Calculations on Ba₄Mn₃ZrO₁₂ (R3̄m) with r²SCAN+U yield a u_rms of O along c at 298 K of 0.080 Å and a root-mean-square displacement of oxygen perpendicular to the c axis at 298 K of 0.081 Å.
Calculations on electrons in the conduction band of Ag₂PO₃F (C2/c) with HSE06 with spin–orbit coupling yield a Seebeck coefficient at 600 K and a carrier concentration of 1e+18 cm⁻³ of -490 μV/K, a Seebeck coefficient at 600 K and a carrier concentration of 1e+19 cm⁻³ of -294 μV/K and a Seebeck coefficient at 600 K and a carrier concentration of 1e+20 cm⁻³ of -119 μV/K.
Calculations on KBaB₅O₉ (P2₁/c) (600 K) with r2SCAN yield a lattice thermal conductivity along the a axis of 1.7 W/m·K, a lattice thermal conductivity κl in the b direction of 1.1 W/m·K and a lattice part of the thermal conductivity along c of 0.77 W/m·K.
Calculations on BaSrTa₂O₇ (Immm) (600 K) with r2SCAN yield a median heat-carrier speed in the least thermally conductive direction of 2.0 km/s and a median lifetime of heat-carrying phonons along the direction of lowest thermal conductivity of 11 ps.
Calculations on La4SbAs2Se (P2/m) with r²SCAN+rVV10 yield an abs. cross section per particle volume (small sphere in water, 400–700 nm) of 10 μm²/μm³ and an abs. cross section per particle volume (small sphere in water, 700–1350 nm) of 4.4 μm²/μm³.
Calculations on LaAuAl₄Ge₂ (R3̄m) with r2SCAN yield an unscreened Drude plasma energy of 3.51 eV, a lowest of the three principal unscreened plasma energies of 1.93 eV, a first (lowest) plasmon energy of 14.52 eV, a solar-weighted absorptance of an optically thick sample of 51 %, a luminous transmittance T_lum for a 10 nm thin film of 20 % and a hyperbolic bandwidth of 0.06 eV.
Calculations on a Se vacancy in Cu₂Al₂TeSe₃ (C2) (Wyckoff 4c, x = 0.25, y = 0.26, z = 0.75) with r²SCAN with HSE06 band edges (remark: further charges may be stable) yield a zero-phonon line for hole capture in charge state -1 of 1.43 eV, a reorganisation energy λ for hole capture by a centre of charge -1 of 0.19 eV, an average vibrational quantum for hole capture by a center of charge -1 of 25 meV, a lower bound on the electron–phonon coupling strength (Huang–Rhys S) for hole capture at defect charge -1 of 7.5, a classical nonradiative hole-trapping barrier (defect charge -1 before capture) of 2.07 eV and a peak emission energy Eem for hole capture at charge -1 (if radiative) of 1.24 eV.
Calculations on SrAg5 (F-43m) with LDA (remark: without LO-TO splitting) yield an ω_max(Γ) of 262 cm^-1.
With r²SCAN with HSE06 band edges, we obtain for a N vacancy in InAlN₂ (I4̄2d) (μi fixed by the host's decomposition phases) (remark: further charges may be stable) a formation energy at the VBM for charge state +3 of -0.54 eV, a formation energy at the VBM for charge state +2 of -0.13 eV, a formation energy at the VBM for charge state +1 of 0.46 eV and a formation energy at the VBM for charge state 0 of 2.97 eV.
With PET-OMAD-S (machine-learned potential), we obtain for Sn₂GeSi (R3m) a formation energy per atom of 0.11 eV per atom.
With r²SCAN+SOC, we obtain for B replacing C (next to 3 Nb and 1 Si) in TaNb₂SiC₄ (P3m1) (sublattice concentration 1/16) an average DOS within approximately ±0.4 eV of the Fermi level of 0.357 states/eV per atom.
Calculations on MgRh₂Zn (Fm3̄m) with r2SCAN yield an interband part of Im ε(ω) at a photon energy of 3 eV of 11 and an interband part of Im ε(ω) at a photon energy of 5 eV of 7.0.
Calculations on hexagonal LiO (P63/mmc) (-0.8% biaxial strain in the (0001) plane) with r2SCAN (remark: doubtful) yield a mean phonon thermal conductivity κph at a temperature of 300 K of 8.303 W/m·K, a lattice contribution to the c-axis thermal conductivity at 300 K of 6.419 W/m·K and a Tr(κL)/3 at 300 K with zero isotopic mass variance of 8.419 W/m·K.
With r2SCAN, we obtain for Mg₆IrPt₅ (P2/m) a 5d-projected local density of states at the Fermi level per eV per iridium atom of 0.42 and a 5d-projected local density of states at the Fermi level per eV per platinum atom of 0.14.
Calculations on Ca₂NpVO₆ (P2₁/c) with r²SCAN+U yield an E_above_hull of 87 meV per atom and a volumetric mass density of 6.09 g/cm3.
With r2SCAN, we obtain for SrPt3Ge (Cmcm) an interband part of Im ε(ω) at a photon energy of 3 eV of 12 and an interband part of Im ε(ω) at a photon energy of 5 eV of 5.2.